| formula | space group | system | functional | remark | result | experiment |
|---|---|---|---|---|---|---|
| Pb$_{2}$TiSnO$_{6}$ | Fm-3m | - | DFT (r2SCAN) | - | unit cell dimension a 8.021 Å; mass per unit volume 8.713 g/cm³; mean NN distance 2.145 Å | - |
| BaSrCaMgSi$_{2}$O$_{8}$ | P3m1 | negative charge carriers (e⁻) | r2SCAN + spin-orbit coupling | - | Seebeck coefficient S at T = 300 K and doping concentration 1e+18 cm⁻³ -389 μV K⁻¹; Seebeck coefficient S at T = 300 K and doping concentration 1e+19 cm⁻³ -200 μV K⁻¹; Seebeck coefficient S at T = 300 K and doping concentration 1e+20 cm⁻³ -63 μV K⁻¹ | - |
| Tl$_{3}$CuTe$_{2}$Se$_{6}$ | C2/m | - | r2SCAN+rVV10 | - | interband part of Im ε(ω) at a photon energy of 0.5 eV 22; interband part of Im ε(ω) at a photon energy of 0.75 eV 28; interband part of Im ε(ω) at a photon energy of 1 eV 39; interband part of Im ε(ω) at a photon energy of 1.25 eV 36; interband part of Im ε(ω) at a photon energy of 1.5 eV 41; interband part of Im ε(ω) at a photon energy of 2 eV 28 | - |
| Sc2InGaN4 | R-3m | - | DFT (r2SCAN) | doubtful: it includes the strain energy of another functional's geometry | E$_{form}$ -1.10 eV atom⁻¹ | - |
| CdHg3ZnSe5 | Imm2 | at 2 GPa | B3PW91 | - | calculated band gap E$_{g}$ 0.83 eV | - |
| Ba$_{5}$Dy$_{8}$Zn$_{4}$O$_{21}$ | I4/m | - | DFT (r2SCAN) | without LO-TO splitting | highest-frequency Γ mode without LO–TO splitting 601 cm⁻¹ | - |
| CuAu$_{2}$AgIn | P3m1 | - | PET-OMat-S (machine-learned potential) | - | cell volume per atom 19.3 Å^3/atom | - |
| Sr$_{2}$IrP | P2$_{1}$/m | - | r2SCAN+rVV10 | - | density of states at the Fermi level 0.28 per eV per atom | - |
| Ti3Se4 | P63/m | - | DFT (r2SCAN) | - | mass per unit volume 5.00 g/cm³; formation energy with respect to competing phases -31 meV/atom; cohesive energy (E$_{coh}$) 4.82 eV atom⁻¹; DOS(E$_{F}$) 0.38 per eV per atom | - |
| Sc3RhPdGa3Ge | P-6 | - | DFT (r2SCAN) | metallic, and in good metals electrons carry most of the heat | K/G 2.36; speed of longitudinal sound waves 5.21 km/s; transverse acoustic velocity 2.71 km/s; mean acoustic wave velocity 3.03 km/s; Debye characteristic temperature 349 K; lower limit of lattice thermal conductivity 0.88 W/m·K | - |
| Nb$_{3}$Se$_{2}$S$_{2}$ | P6$_{3}$/m | substitutionally disordered alloy | DFT (r2SCAN) | - | mixing energy 9.8 meV/atom; regular-solution coefficient of the mixing energy 0.069 eV per shared site; mass per unit volume 5.73 g/cm³; relative excess volume V^E/V$_{Vegard}$ 0.1 % | - |
| calcium carbonate (010) | Cc | - | DFT (r2SCAN) | - | surface energy 1.01 J/m² | CaCO3 (R-3c): surface energy = 0.23 J/m² (experimental) |
| SbO(AsO$_{4}$) | P2$_{1}$2$_{1}$2$_{1}$ | W$_{Sb}$ defect | r2SCAN with HSE06 band edges | further charges may be stable | zero-phonon line energy E$_{ZPL}$ for capture of a hole by the defect with charge 0 3.00 eV; relaxation energy E$_{rel}$ (hole capture, initial charge 0) 0.80 eV; mean phonon energy E$_{ph}$ for capture of a hole by the 0 charge state 92 meV; lower bound on the Huang–Rhys factor S for hole capture in charge state 0 8.6; classical barrier for nonradiative hole capture in charge state 0 1.53 eV; peak emission energy E$_{em}$ for hole capture at charge 0 (if radiative) 2.21 eV | - |
| Cu2HgSiSeS3 | Cm | electrons | r2SCAN + spin-orbit coupling | The undoped crystal's own electrons and holes change the coefficient by 10 μV/K or more up to 10¹⁹ per cm³ at 900 K, and the second set's often at heavier doping and lower temperature too. Those values hang on the gap, and on giving electrons and holes the same relaxation time. r2SCAN usually makes a gap too narrow. HSE06 gives these bands a gap of 1.39 eV | maximum PF/τ at 300 K with a Seebeck coefficient of at least 100 μV/K in magnitude 1.6 ×10¹⁰ W/(m K² s); maximum PF/τ at 600 K with a Seebeck coefficient of at least 100 μV/K in magnitude 10 ×10¹⁰ W/(m K² s) | - |
| Ca$_{2}$PN$_{3}$ (021) | Cmce | Ca termination above N, Ca (out of CaN), N (out of CaN), P, N and Ca | DFT (r2SCAN) | - | unoccupied surface-state position below the conduction band edge 1.33 eV; direction-averaged surface stress (tensile positive) 1.1 N/m | - |
| Ge(SO3)2 | P21/c | (010) surface, ending in O over O, S, O and Ge, from the bulk band edges | DFT (r2SCAN) | - | surface ionisation energy 9.91 eV | - |
| Sc$_{2}$RhAg | Fm-3m | - | DFT (r2SCAN) | - | real part of the dielectric function at 633 nm -2.2; imaginary dielectric function ε$_{2}$(633 nm) 9.6 | - |
| monoclinic titanium monoxide | - | - | r2SCAN+U | - | shear modulus G 110 GPa; Young's modulus E 275 GPa | - |
| CaZr$_{2}$Pd$_{3}$ | P4/mmm | - | DFT (r2SCAN) | - | bare intraband plasma frequency ħω_p 4.45 eV; lowest bare plasma energy over all polarisations 2.96 eV; energy of the lowest-lying plasmon 10.96 eV; localised surface plasmon Q factor (−ε$_{1}$/ε$_{2}$) for 633 nm light 0.32; percentage of solar radiation absorbed by an opaque slab 44 %; fraction of daylight transmitted by a 10-nm-thick film 43 % | - |
| Ir3Ga2Al | P4/mmm | - | DFT (r2SCAN) | - | number of electrons in occupied 5d states per Ir atom 8.1; E$_{F}$-referenced center of mass of the occupied Ir 5d partial DOS -3.99 eV; number of electrons in occupied 4s states per Ga atom 1.0; E$_{F}$-referenced center of mass of the occupied Ga 4s partial DOS -9.01 eV; number of electrons in occupied 4p states per Ga atom 2.2; E$_{F}$-referenced center of mass of the occupied Ga 4p partial DOS -5.86 eV | - |
| YAsO$_{3}$ | P4$_{1}$2$_{1}$2 | - | r2SCAN+rVV10 | - | total magnetic moment per atom 0.00 Bohr magnetons per atom | - |
| MnAl0.5Ir0.5 | P4/mmm | random alloy | DFT (r2SCAN) | - | average manganese–aluminum nearest-neighbour (NN) separation 2.71 Å; average manganese–iridium nearest-neighbour (NN) separation 2.68 Å; ⟨d$_{NN}$(Al–Al)⟩ 2.79 Å; average aluminum–iridium nearest-neighbour (NN) separation 2.66 Å; ⟨d$_{NN}$(Ir–Ir)⟩ 2.76 Å | - |
| RaYbAgSe$_{3}$ | Cmcm | - | r2SCAN+rVV10 | - | silver 4d density of states at the Fermi energy per eV per silver atom 0.11; radium 6d density of states at the Fermi energy per eV per radium atom 0.031; ytterbium 5d density of states at the Fermi energy per eV per ytterbium atom 0.036; ytterbium 4f density of states at the Fermi energy per eV per ytterbium atom 1.76; selenium 4p density of states at the Fermi energy per eV per selenium atom 0.26 | - |
| Rb$_{2}$CuInCl$_{6}$ | Fm-3m | - | r2SCAN+rVV10 | - | distance to the convex hull 13 meV/atom; cohesive energy (E$_{coh}$) 3.31 eV atom⁻¹; mass per unit volume 3.71 g/cm³ | - |